DFT results

| Crystal | Space group | System | Theory | Remark | Heat of solution from its element [eV] |
|---|---|---|---|---|---|
| FeIr₃ | Pm-3m | dilute Cu dopant | r2SCAN meta-GGA | it replaces Ir; with a chemical potential of -0.03 eV for the replaced atom | 0.27 |
| V3CP | Cmcm | dilute Ba solute | r2SCAN meta-GGA | it replaces P; with a chemical potential of -1.99 eV for the replaced atom | 5.86 |
| hexagonal Mn₃Ge | P6₃/mmc | dilute Ge-site C (C_{Ge}) | r2SCAN meta-GGA | with a chemical potential of -0.48 eV for the replaced atom | 2.24 |
| L12 Ni₃Pt | - | dilute Ag dopant | r2SCAN meta-GGA | it replaces Pt; with a chemical potential of -0.36 eV for the replaced atom | 0.83 |
| Ti3Cu3O | Fd-3m | dilute Hf solute | r2SCAN meta-GGA | it replaces Ti; with a chemical potential of -0.38 eV for the replaced atom | -0.22 |
| Ir₃Ge₇ | Im-3m | dilute Cu dopant | r2SCAN meta-GGA | it replaces Ge; with a chemical potential of 0.0 eV for the replaced atom | -0.11 |
| C15 LaNi₂ | Fd-3m | dilute Sn dopant | r2SCAN meta-GGA | it replaces La; with a chemical potential of -0.23 eV for the replaced atom | -0.43 |
| ErMnNi₄ | F-43m | dilute Sc dopant | r2SCAN meta-GGA | it replaces Er; with a chemical potential of -1.14 eV for the replaced atom | -1.19 |